Simulation summary

Crystal	Symmetry	System	Theory	Remark	Result
CaGeSiO5	C2/c	Al on Si's site	r²SCAN with HSE06 band edges	further charges may be stable	emission linewidth at 300 K for electron capture by the 0 charge state 0.77 eV
Zr₂TiAg	P4₂/mmc	-	PET-MAD-S 1.6 (machine-learned potential)	-	bulk modulus B_0 102 GPa
MnPtO₄	I4₁md	-	r²SCAN+U	-	magnetic moment 0.00 μ_B/atom
C15H9BF2O3	P-1	-	r²SCAN+rVV10	-	m_h at 7° to [100] 6.3 m_e; hole mass along an axis tilted 12° from [011̄] 13 m_e
TiW(100) (Fd3̄m) [bcc (100)]/BeAl₂O₄(010) (Pnma) interface	-	-	r²SCAN+rVV10 with HSE06 band edges	this method failed a lab check: a barrier's change between two metals on one substrate	n-SBH 3.30 eV; p-SBH 5.10 eV
MgNiRh2N	P4/mmm	-	r2SCAN	-	mean Mg Bader volume 5.4 Å^3; mean Ni Bader volume 12.1 Å^3; mean Rh Bader volume 18.4 Å^3; mean N Bader volume 7.4 Å^3
Ir₂AgZn₃	Cmmm	-	HISS	-	V/N 14.0 Å3/atom
Mn₂AuN (112̄0) surface	R3̄m	film thickness 4.3 Å	HISS	doubtful: this k-mesh is coarse for a metal	work function 4.11 eV